Computed values

PBEsol gives PbTiP2O8 (C2/m) a volume per atom of 13.1 Å³ per atom.

PET-OMat-S (machine-learned potential) predicts that TbCo4Au (F-43m) has a volume per atom of 14.4 Å³ per atom.

r2SCAN predicts that Cu6Al5 (Cmmm) has a volume per atom of 13.4 Å³ per atom.

r2SCAN gives o-MAX ScMo2AlC2 a volume per atom of 12.7 Å³ per atom.

r2SCAN predicts that LaFeN2 (P3121) has a volume per atom of 14.8 Å³ per atom.

PBEsol predicts that LaNiSi (I41md) has a volume per atom of 19.7 Å³ per atom.

r2SCAN+rVV10 gives Ag2WSe4 (I-42m) a volume per atom of 26.6 Å³ per atom.

r2SCAN gives TiZrGe (Pmm2) a volume per atom of 18.3 Å³ per atom.

TPSS gives BaPdAgGa (R3m) a volume per atom of 24.9 Å³ per atom.

r2SCAN+U gives Sr2NiPtO6 (C2/m) a volume per atom of 12.2 Å³ per atom.

optB86b-vdW gives ZrTi3N2 (Amm2) a volume per atom of 13.2 Å³ per atom.

MACE-MPA-0 (machine-learned potential) gives NbCo4Cu (F-43m) a volume per atom of 12.1 Å³ per atom.